{"compound": "Cs₂Th₂As₃", "space_group": "P3̄m1, trigonal", "method": "rev-vdW-DF2", "formation enthalpy [eV atom⁻¹]": -0.93}
{"compound": "Cs₂HfCl₈", "space_group": "C2/m, monoclinic", "method": "r²SCAN+rVV10 shifted to the HSE06 gap", "long-wavelength limit of the optical refractive index n∞": 1.74, "optical dielectric constant": 3.02, "n at 589 nm": 1.78, "Δn (long-wavelength limit)": 0.187, "double refraction for 589 nm light": 0.224, "Abbe number (νd)": 26}
{"compound": "KCaFeBr5", "space_group": "C2/c", "method": "r²SCAN+U+rVV10 shifted to the HSE06 gap", "long-wavelength limit of the optical refractive index n∞": 1.74, "optical dielectric constant": 3.03, "n at 589 nm": 1.78, "Δn (long-wavelength limit)": 0.018, "double refraction for 589 nm light": 0.019, "Abbe number (νd)": 30}
{"compound": "K3MoO3(PO4)", "space_group": "C2/m", "method": "r2SCAN", "electron–LO-phonon coupling constant αe": 12.8, "hole Fröhlich parameter αh": 19.9, "⟨ħω_LO⟩ [meV]": 39}
{"compound": "LiTiCoSi", "space_group": "F4̄3m, cubic", "method": "r2SCAN", "formation enthalpy [eV atom⁻¹]": -0.59}
{"compound": "Sc₈CSe₃S₃", "space_group": "R3̄m, rhombohedral", "method": "r2SCAN", "elastic shear modulus [GPa]": 59.8, "Young modulus [GPa]": 146, "Poisson's ratio (μ)": 0.22, "density [g/cc]": 4.02, "bulk modulus of elasticity [GPa]": 86.7, "universal anisotropy": 0.36}
{"compound": "La₂Ni₃PtP₄", "space_group": "P4̄m2, tetragonal", "method": "r2SCAN", "DOS(EF) (with SOC) [per eV per atom]": 0.39, "binding energy per atom relative to free atoms (SOC included) [eV atom⁻¹]": 5.08}
{"compound": "Mg3HgSe4", "space_group": "P-43m", "method": "r²SCAN+rVV10 and r²SCAN", "peak center of the strongest Raman line [1/cm]": 173, "percentage contribution of the strongest mode to the total integrated Raman intensity": 73, "scattering efficiency of the strongest Raman line [×10⁻⁹ per cm per sr]": 700, "combined scattering efficiency of all Raman-active modes [×10⁻⁹ per cm per sr]": 960, "mean optical dielectric constant": 5.33}
{"compound": "zinc telluride", "space_group": "P6₃mc, hexagonal", "system": "at 4 GPa", "method": "evGW0@r²SCAN", "calculated minimum direct band gap [eV]": 2.954, "measured": "ZnTe (cubic, F-43m) at ambient pressure: band gap = 2.25 eV (300 K)"}
{"compound": "Y₃RuAg₂", "space_group": "P4/mmm, tetragonal", "method": "r2SCAN", "elastic constant C11 [GPa]": 141, "elastic constant C12 [GPa]": 54.1, "elastic constant C13 [GPa]": 61.7, "elastic constant C33 [GPa]": 117, "elastic constant C44 [GPa]": 36.0, "elastic constant C66 [GPa]": 31.6}
{"compound": "K₂WBr₆", "space_group": "I4/m, tetragonal", "method": "r²SCAN+U+rVV10", "Néel temperature [K]": 7.2, "molecular-field ordering temperature [K]": 11, "Curie-Weiss temperature θCW [K]": -20, "width of the magnon spectrum [meV]": 4.0, "maximum spin wave speed c_max [km/s]": 3.4, "lowest magnon propagation speed [km/s]": 1.3, "measured": "K2WBr6 (phase not stated): Curie-Weiss temperature = -200 K"}
{"compound": "Si2BAs", "space_group": "I-42d", "method": "r²SCAN + SOC", "valence-band spin-orbit splitting ΔSO [eV]": 0.14, "valence-band spin-splitting energy [meV]": 0.00, "conduction-electron spin splitting [meV]": 0.00}
{"compound": "PdPt₆Cu₅", "space_group": "P2/m, monoclinic", "method": "r2SCAN", "DOS(EF) (with SOC) [per eV per atom]": 0.91}
{"compound": "MnSeO4", "space_group": "Cmcm", "system": "Mn 2p3/2 core level", "method": "HSE06", "binding energy with respect to the top of the valence band [eV]": 638.04}
{"compound": "Ra₂MgAs₂", "space_group": "Ibam, orthorhombic", "method": "r²SCAN+rVV10", "As-site Vzz [×10²¹ V/m²]": 2.19, "asymmetry parameter of the electric field gradient at As": 0.88, "abs(CQ) for As [MHz]": 16.5, "highest ν_NQR(As) [MHz]": 9.24}
{"compound": "Sc₃Mg₂Pd", "space_group": "Cmmm, orthorhombic", "method": "r2SCAN", "Sc 3d partial density of states at the Fermi level per eV per Sc atom": 0.93, "Pd 4d partial density of states at the Fermi level per eV per Pd atom": 0.15}
{"compound": "indium beta-alumina (InAl₁₁O₁₇)", "method": "r2SCAN", "Pugh's ratio B/G": 2.01, "vl [km/s]": 8.79, "transverse sound velocity [km/s]": 4.80, "Debye sound velocity vD [km/s]": 5.36, "Debye temperature [K]": 724, "minimum lattice thermal conductivity κ_min [W/m-K]": 2.1}
{"compound": "W₂MoReS₈", "space_group": "Imm2, orthorhombic", "system": "neutral rhenium-on-tungsten antisite, 24-atom cell", "method": "HISS", "remark": "doubtful: the cells may differ in a second way, such as a distortion that only some of them made, so their differences needn't come from the stated change", "DOS within ~0.4 eV of EF [states/eV per atom]": 0.225}
{"compound": "NbV₂Au₂", "space_group": "I4/mmm, tetragonal", "method": "r2SCAN", "interband part of Im ε(ω) at a photon energy of 3 eV": 18, "interband part of Im ε(ω) at a photon energy of 5 eV": 10}
{"compound": "Tl₂GaCrO₆", "space_group": "C2/m, monoclinic", "method": "r2SCAN", "DOS(EF) (with SOC) [per eV per atom]": 0.02}
{"compound": "ordered Zn₀.₆Hg₀.₄S₀.₈Te₀.₂", "space_group": "Imm2, orthorhombic", "method": "TPSS", "remark": "doubtful: it includes the strain energy of another functional's geometry", "formation enthalpy [eV atom⁻¹]": -0.42}
{"compound": "antimony triselenide", "space_group": "C2/m, monoclinic", "method": "r²SCAN+rVV10", "percentage change in lattice constant a for a volume change of 1%": 0.48, "percent change in lattice parameter b per 1% change in volume": 0.12, "percent change in lattice parameter c per 1% change in volume": 0.37}
{"compound": "Cs₃K₃PbI₈", "space_group": "R3̄m, rhombohedral", "method": "r²SCAN+rVV10", "energy above hull (E_hull) [meV/atom]": 38, "atomization energy per atom [eV atom⁻¹]": 2.84, "density [g/cc]": 3.75, "formation energy per atom including spin-orbit coupling [eV atom⁻¹]": -1.490}
{"compound": "CrCl₂F", "space_group": "Immm, orthorhombic", "method": "r²SCAN+U+rVV10", "largest atomic magnetic moment [μ_B]": 2.41, "saturation magnetization [T]": 0.00, "energy of the lowest non-ferromagnetic order relative to the ferromagnetic state [meV per magnetic atom]": -21}
{"compound": "CaCrRuP2", "space_group": "I-4m2", "method": "r2SCAN", "CIELAB lightness L*": 72, "colour parameter a*": 2, "color parameter b*": 2, "CIELAB chroma C*": 3}
{"compound": "HgMnI₃", "space_group": "P1̄, triclinic", "method": "r²SCAN+U+rVV10", "total magnetic moment per atom [μB per atom]": 0.00}
{"compound": "TlCo₃S₅", "space_group": "C2/m, monoclinic", "method": "r²SCAN+rVV10", "formation enthalpy [eV atom⁻¹]": -0.49}
{"compound": "Co6O5F7", "space_group": "P1", "method": "r²SCAN+U", "elastic constant C45 [GPa]": 15.8, "elastic constant C46 [GPa]": 4.9, "elastic constant C56 [GPa]": 20.1}
{"compound": "Ba₅Bi₂OSe", "space_group": "P4/mmm, tetragonal", "system": "holes in the valence band", "method": "HSE06 + SOC", "Seebeck coefficient (1e+18 cm⁻³ doping, 900 K) [μV K⁻¹]": 188, "Seebeck coefficient (1e+19 cm⁻³ doping, 900 K) [μV K⁻¹]": 251, "Seebeck coefficient (1e+20 cm⁻³ doping, 900 K) [μV K⁻¹]": 95}
{"compound": "Ti₃V₃CN₅", "space_group": "P3m1, trigonal", "method": "MACE-MPA-0 (machine-learned potential)", "C44 [GPa]": 168.3, "Poisson's ratio νH in the Hill approximation": 0.282, "longitudinal sound velocity vl (polycrystalline) [km/s]": 8.932, "vt (polycrystal) [km/s]": 4.919, "Debye temperature from elastic wave velocities [K]": 779.4}
{"compound": "Y3AlO6", "space_group": "R3", "system": "at 9 GPa", "method": "PBEsol", "εs": 15.4}
{"compound": "Ni₂Pd₈Zn", "space_group": "C2/m, monoclinic", "method": "r²SCAN + SOC", "orbital magnetic moment of nickel with spins along the b axis [μ_B]": 0.070}